Calculated properties

* ThTa2O7 in Imma: r²SCAN+rVV10 magnetic moment 0.00 μB/formula unit
* Cu4CoSn2S7 in C2: mBEEF (remark: not the ground state) magnetic moment 3.00 μB/formula unit